Calculated properties

Task: estimate the DFT (r2SCAN) result for Y2HfSi [P4/mbm].
Answer: net magnetic moment per formula unit 0.25 μB

Task: estimate the DFT (PBE) result for ZrMnSb [F-43m].
Answer: total spin moment per formula unit 2.00 μB

Task: estimate the DFT (r2SCAN) result for Ni4AlS4 [P-43m].
Answer: magnetic moment 4.15 μB/formula unit

Q: What does DFT (r2SCAN) give for Cs2BaNb2O7 [C2/m]?
A: The total magnetic moment is 0.00 μB/formula unit.